DFT results

compound, space group, system, lab value, functional, remark, result
FeCl2, #164, -, "FeCl2 (lawrencite, R-3m): density = 3.16 g/cm³ (specific gravity)", r2SCAN+U+rVV10, -, crystallographic density Dx 3.25 g/cm³
Nb2PdTe4, #12, -, -, GGA-PBEsol, -, incompressibility 87 GPa
SrGe(PO4)2, C2/c, -, -, r2SCAN meta-GGA, -, modulus of rigidity 57.2 GPa; Young's modulus E 140 GPa; Poisson's ratio 0.23; crystallographic density Dx 3.95 g/cm³; bulk modulus of elasticity 74.4 GPa; universal anisotropy index A^U 0.93
NaCl(110) grown on HfGeTe4(010), -, -, -, r2SCAN+rVV10, -, work of separation 0.23 J m-2; shortest distance across the interface 3.25 Å; interfacial dipole 0.09 eV
SrTiO3, #99, electron carriers, -, HSE06 + SOC, -, peak relaxation-time-normalized power factor at 300 K with S at least 100 μV K⁻¹ in absolute value 18 ×10¹⁰ W/(m K² s)
Pt3Sn on AlN(000-1), -, -, -, r2SCAN with HSE06 band edges, this method failed its lab check, n-type barrier height 3.10 eV; p-type barrier height 2.51 eV
C15 ScIr2, Fd-3m, "Hf substituting for Sc, 1 in 8", -, r2SCAN meta-GGA, -, a 7.370 Å; average nearest-neighbor distance at the 16-coordinate dopant site 3.082 Å; volumetric strain based on volume per atom -0.102 %
K2YNb5O15, #127, -, -, r2SCAN meta-GGA, -, energy above the convex hull 33 meV atom⁻¹; energy of cohesion 6.47 eV/atom; crystallographic density Dx 4.71 g/cm³
Tm2Mo2C3, C2/m, -, -, r2SCAN meta-GGA, -, ρλ product along the least favorable axis 47.4 ×10⁻¹⁶ Ω m²
Y3Ir8Cu, #160, -, -, r2SCAN meta-GGA, -, C_abs/V of a small sphere in water (400–700 nm) 12 μm²/μm³; C_abs/V of a small sphere in water (700–1350 nm) 2.9 μm²/μm³
La2Si2O7, #14, -, -, HSE06 hybrid DFT, -, calculated minimum vertical gap between the valence and conduction bands 6.40 eV; calculated band gap in the presence of spin-orbit coupling 6.30 eV
C6H6N2O2, #14, -, -, r2SCAN+rVV10, -, energy separation ΔE to the next valence band 0.00 eV
TmZnSn2, #129, -, -, vdW-DF2, -, net spin moment 0.31 μB/atom
VZn, #11, -, -, GGA-PBEsol, -, lowest zone-center optical phonon frequency (negative if imaginary) 118.6 cm⁻¹; electron-phonon coupling strength λ 0.462; average distance an electron travels between collisions at 300 K 3.535 nm
Ho2RhIn8, #123, -, -, r2SCAN meta-GGA, -, Rh–In nearest-neighbor distance 2.74 Å; In–In nearest-neighbor distance 2.97 Å; Ho–In nearest-neighbor distance 3.21 Å
HfPd2Cu, #59, -, -, r2SCAN meta-GGA, -, lightness in the CIE L*a*b* color space 76; color coordinate a* -1; b* coordinate in CIELAB colour space 1; metric chroma C*ab 2
C5HN7, P21/c, -, -, r2SCAN + SOC, -, spin splitting ΔEVB 0.00 meV; valence-band spin-splitting strength αv 0.00 eV Å; conduction-band spin splitting 0.00 meV; k-linear conduction-band spin-splitting coefficient 0.00 eV Å
Li6HO(PO4), #216, -, -, r2SCAN meta-GGA, -, energy separation ΔE to the next valence band 1.70 eV
MgB9N, R-3m, "(10-11) surface, ending in 3 B over B, from the bulk band edges", -, r2SCAN meta-GGA, -, CBM depth below vacuum 3.30 eV
CsTiBr3, #12, -, -, r2SCAN+U+rVV10, -, net spin moment 0.00 μB/atom
Zn3Be2S5, #5, -, -, ensemble Monte Carlo (on r2SCAN's valleys corrected by HSE06), -, "drop in electron drift velocity from its peak to its value at twice the peak field 15 %; electron vd,max 1.39 10⁷ cm/s; field strength at which the electron drift velocity rises to 90% of its maximum 130 kV/cm; electron drift mobility in the field direction from Monte Carlo simulation 220 cm² V⁻¹ s⁻¹; ensemble-averaged electron energy at a field strength of 100 kV/cm 0.091 eV; transient electron drift velocity averaged over the initial 50 nm at 100 kV/cm 1.08 10⁷ cm/s"
RaZnAsF, #129, -, -, HSE06 hybrid DFT, -, calculated minimum vertical gap between the valence and conduction bands 0.86 eV; calculated band gap in the presence of spin-orbit coupling 0.71 eV; calculated minimum direct band gap with spin-orbit coupling 0.71 eV
V2Rh3Pt3, #47, -, -, r2SCAN meta-GGA, -, ρλ product along the least favorable axis 8.69 ×10⁻¹⁶ Ω m²; degree of transport spin polarisation 12 %
TaCuSi2, #129, -, -, r2SCAN meta-GGA, -, tantalum electric field gradient (Vzz) -7.24 ×10²¹ V/m²; asymmetry parameter η of the Ta EFG tensor 0.00; absolute value of the nuclear quadrupole coupling constant of tantalum 555 MHz; highest-frequency Ta NQR line 119 MHz; copper electric field gradient (Vzz) 2.08 ×10²¹ V/m²; asymmetry parameter η of the Cu EFG tensor 0.00
ScZrP, #62, -, -, r2SCAN meta-GGA, -, absolute value of the nuclear quadrupole coupling constant of zirconium 12.9 MHz; highest-frequency Zr NQR line 3.59 MHz; phosphorus electric field gradient (Vzz) 2.45 ×10²¹ V/m²; asymmetry parameter η of the P EFG tensor 0.46
CrSeBr, #59, -, -, r2SCAN+rVV10, -, Cr 3d PDOS per atom integrated over occupied states 4.7; centroid of the occupied Cr 3d PDOS (E_VBM = 0) -2.19 eV; Se 4p PDOS per atom integrated over occupied states 4.6; centroid of the occupied Se 4p PDOS (E_VBM = 0) -2.84 eV; Br 4p PDOS per atom integrated over occupied states 5.4; centroid of the occupied Br 4p PDOS (E_VBM = 0) -2.80 eV
sinoite (Si2ON2), -, -, -, DD-r2SCANH, -, lowest direct band-to-band transition energy minus band gap in DD-r2SCANH 0.00 eV
Ca3SiO, #74, "O_Si, in the growth that favours it most", -, r2SCAN with HSE06 band edges, further charges may be stable, defect formation enthalpy with the Fermi energy at midgap 2.53 eV
Bi3InSe6, R3m, -, -, r2SCAN and r2SCAN+rVV10, signs depend on the cell's orientation, Pockels coefficient r33 -2.14 pm/V; Pockels coefficient r22 -1.43 pm/V; Pockels coefficient r51 1.25 pm/V; Pockels coefficient r13 -0.03 pm/V
Sc3TiAs4, #65, -, -, r2SCAN meta-GGA, -, ρλ product along the least favorable axis 22.8 ×10⁻¹⁶ Ω m²
Tl2TeO2F4, #12, -, -, r2SCAN+rVV10, -, energy separation ΔE to the next valence band 0.07 eV
NaYb2OsO6, #31, -, -, r2SCAN meta-GGA, -, mean Na Bader volume 8.8 Å^3; mean Yb Bader volume 13.0 Å^3; mean Os Bader volume 10.6 Å^3; mean O Bader volume 14.6 Å^3